When a random substitutional alloy of LaCr0.75Ti0.25O3 (Pnma) is calculated with HSE, the calculated E_gap is 2.10 eV. We ran r2SCAN+rVV10 on Cu(001) on NiSi(210) (MnP structure) and found that its reversible work per unit area to separate the interface into two free surfaces is 3.07 J m⁻², its metal–substrate work of adhesion Wa (not exceeding 2σ_metal) is 3.07 J m⁻², its Young's contact angle is 59 degrees and its interlayer distance at the interface is 1.52 Å.